Calculated properties

formula, symmetry, functional, result
beta-Nb₂N, -, DFT-r2SCAN, cell volume V 121.2 Å³; number of formula units Z 3; volume per atom 13.47 Å³
CsDyMgTe₃ (cesium dysprosium magnesium telluride), Cmcm, r²SCAN+rVV10, cell volume V (Z = 4) 886.6 Å³
AuInSn4, I-4m2, SevenNet-l3i5 (machine-learned potential), cell volume V 320.1 Å³; number of atoms in the cell 12; volume per atom 26.67 Å³
HfV2S2Se4, P3m1, rVV10, cell volume V 194.6 Å³; number of atoms in the cell 9
Cs₂PtTe₂ (cesium platinum telluride), Immm, r²SCAN+rVV10, cell volume V 375.9 Å³; number of atoms in the cell 10
Sc₃MoB₇ (scandium molybdenum boride), Cmcm, DFT-r2SCAN, cell volume V 458.0 Å³; number of atoms in the cell 44
ZrPbO₄ (zirconium lead oxide), I4̄m2, DFT (LDA), cell volume V (Z = 2) 178.5 Å³; volume per atom 14.87 Å³
YLuSi₂O₇, C2, DFT-PBEsol, cell volume V (22 atoms) 277.6 Å³
GaAlNAs, P2221, DFT-PBE, cell volume V 132.6 Å³; number of formula units Z 2; volume per atom 16.58 Å³
VMo7, P4/mmm, DFT-r2SCAN, cell volume V (8 atoms) 122.7 Å³
MoRh2Al5, Cm, PET-OMAD-S (machine-learned potential), cell volume V (Z = 2) 229.8 Å³
Li₄AgCuAs₂ (lithium silver copper arsenide), R3m, DFT-PBE, cell volume V (hexagonal axes) 352.1 Å³; number of atoms in the cell 24; volume per atom 14.67 Å³
HgSe, I-43m, DFT (LDA), cell volume V (Z = 8) 576.5 Å³
SrYIr₄C₄ (strontium yttrium iridium carbide), F222, DFT-PBEsol, cell volume V (40 atoms) 562.9 Å³
Pt2Cu3Al2, R3m, PET-OMAD-S (machine-learned potential), cell volume V (hexagonal axes) 283.6 Å³; number of atoms in the cell 21; volume per atom 13.50 Å³
Ti₂C (titanium carbide), P3̄m1, SevenNet-0 (machine-learned potential), cell volume V 39.77 Å³; number of formula units Z 1; volume per atom 13.26 Å³